First-principles data

- BaIrAl9 intermetallic (P63/mmc, No. 194): r2SCAN plasma frequency 3.51 eV, rms Fermi velocity 4.81 ×10⁵ m/s, resistivity times mean free path 22.8 ×10⁻¹⁶ Ω m², lowest plasma frequency 3.49 eV, highest plasma frequency 3.55 eV, resistivity times mean free path along best axis 22.8 ×10⁻¹⁶ Ω m²
- Pb0.886Ge0.114Te (Fm-3m), random alloy: r²SCAN+rVV10 mixing energy 10.9 meV/atom, interaction parameter 0.216 eV per shared site, density 7.89 g/cm³, volume above Vegard's law 1.2 %
- SiSe (C2): r²SCAN+rVV10 mean Bader charge (Si) 1.11 e, mean Bader charge (Se) -1.11 e
- Ni2SiP (Pmmn, No. 59): r2SCAN states at the Fermi level 0.56 per eV per atom
- 1T-SnS2, N-on-S substitution (NS): HSE06 emission width at 300 K (hole capture at charge -1) 0.45 eV
- Fe2Pd3 (I4/mmm): r2SCAN log moment slope with log volume 0.30, hydrostatic bulk modulus 178 GPa
- V2Mn3Ga3 intermetallic (Immm, No. 71): r2SCAN interband ε2 (0.5 eV) 30, interband ε2 (0.75 eV) 30, interband ε2 (1 eV) 31, interband ε2 (1.25 eV) 27, interband ε2 (1.5 eV) 27, interband ε2 (2 eV) 25
- Co2ClF3 (C2/m, No. 12): r²SCAN+U+rVV10 shifted to the HSE06 gap refractive index at 589 nm (perpendicular to the bc plane) 1.59, refractive index at 589 nm (along c) 1.64, refractive index at 589 nm (along b) 1.65
- NbV2In (Fm-3m): r2SCAN largest atomic moment 2.30 μB, magnetisation 0.00 T, lead of parallel spins over the best other order -447.3 meV per magnetic atom
- ordered La3In0.8Ga0.2 (P4/mmm, No. 123): r2SCAN volume 32.2 Å³/atom
- Ba4PdO6 (barium palladium oxide) (R-3c, No. 167), temperature: 300 K: r2SCAN lattice thermal conductivity 2.9 W/(m K), isotopically pure lattice thermal conductivity 2.9 W/(m K), lattice thermal conductivity in 100 nm grains 2.1 W/(m K), lattice thermal diffusivity 1.4 mm²/s, isochoric heat capacity 2.07 MJ/(m³ K), heat capacity weighted anharmonic linewidth percent of frequency 2.3
- maricite-type AgMgVO4, Sr-on-Ag substitution (Sr_Ag), assuming phase equilibrium with the bulk decomposition products: r²SCAN with HSE06 band edges (remark: further charges may be stable) formation energy with Fermi level at valence band top (charge +1) -0.43 eV, formation energy with Fermi level at valence band top (charge 0) 2.19 eV
- Rb3Ca(AsO4)2 (C2/m): r²SCAN shifted to the HSE06 gap theoretical onset above band gap 0.11 eV, onset of direct absorption at 10 per μm 2.61 eV, direct absorption at 589 nm 0.00 per μm, efficiency of an ideal solar cell 0.5 μm thick by direct absorption 10.6 %
- AgZn3GaS5 (P1), electrons: r²SCAN+SOC Seebeck coefficient at 600 K (doping 1e+18 per cm³) -378 μV/K, Seebeck coefficient at 600 K (doping 1e+19 per cm³) -191 μV/K, Seebeck coefficient at 600 K (doping 1e+20 per cm³) -61 μV/K
- BaAl2Po4 (I422): PET-MAD-S 1.6 (machine-learned potential) energy of formation -0.80 eV/atom
- ScInO3 (R-3): G0W0 with spin-orbit coupling theoretical band gap 5.32 eV